formula, space group, theory, result
SrGa4, I4/mmm, PET-OMat-S (machine-learned potential), conventional cell volume 218.6 Å³; number of formula units Z 2
CaMn2Al9, P6/mmm, r2SCAN meta-GGA, conventional cell volume (Z = 1) 198.0 Å³; volume per atom 16.50 Å³
LaY5Nb2O14, C2/m, SevenNet-0+D3(BJ) (machine-learned potential), conventional cell volume 591.8 Å³; number of atoms in the cell 44; volume per atom 13.45 Å³
Fe15MoO24, P1, r2SCAN+U, conventional cell volume 434.0 Å³; number of atoms in the cell 40; volume per atom 10.85 Å³
TaC, P-62m, SevenNet-0 (machine-learned potential), conventional cell volume 72.81 Å³; number of formula units Z 3
K2S3, Cmc21, DFT (PBEsol), conventional cell volume 517.7 Å³; number of formula units Z 4; volume per atom 25.88 Å³
TiTaPb, P4/nmm, r2SCAN meta-GGA, conventional cell volume (Z = 2) 132.1 Å³
3R-CuAlO2, -, vdW-DF, "conventional cell volume (hexagonal axes, Z = 3) 126.8 Å³"
LaYCu2O2Te2, P4mm, B1WC, conventional cell volume 151.2 Å³; number of atoms in the cell 8; volume per atom 18.90 Å³
OsP3, Pnma, r2SCAN meta-GGA, conventional cell volume (Z = 4) 252.8 Å³
BaLaCu2O4, I-42m, DFT (PBE), conventional cell volume 239.0 Å³; number of formula units Z 2
L12 Ni3Si, -, DFT-LDA, conventional cell volume 40.26 Å³; number of atoms in the cell 4
WN, I41md, HISS+SOC, conventional cell volume (8 atoms) 79.38 Å³
KLi2IrH6, P-3m1, SevenNet-0 (machine-learned potential), conventional cell volume (10 atoms) 143.4 Å³
Ge2Te5, C2/m, DFT (PBEsol), conventional cell volume (14 atoms) 420.4 Å³; volume per atom 30.03 Å³
BaAg2AsTe4, I222, r2SCAN+rVV10, conventional cell volume (Z = 2) 512.6 Å³
CdSnBi2, Fm-3m, DFT (PBEsol), conventional cell volume (Z = 4) 441.9 Å³; volume per atom 27.62 Å³
LiBr, P42/mnm, optB88-vdW, conventional cell volume (8 atoms) 205.3 Å³; volume per atom 25.67 Å³
Fr2PdSb, Amm2, DFT (PBEsol), conventional cell volume (Z = 4) 656.2 Å³
BeHgZn2Te4, C2, DFT (PBE), conventional cell volume 964.7 Å³; number of atoms in the cell 32
TiNiCu2, Pmmn, r2SCAN meta-GGA, conventional cell volume (Z = 2) 97.44 Å³; volume per atom 12.18 Å³
Hf3SnN, Pm-3m, r2SCAN+rVV10, conventional cell volume 87.85 Å³; number of atoms in the cell 5
KRhIO6, P312, r2SCAN meta-GGA, conventional cell volume 138.9 Å³; number of atoms in the cell 9; volume per atom 15.43 Å³
SnCaF4, P4/mmm, PET-MAD-S 1.6+D3(BJ) (machine-learned potential), conventional cell volume (Z = 1) 88.43 Å³; volume per atom 14.74 Å³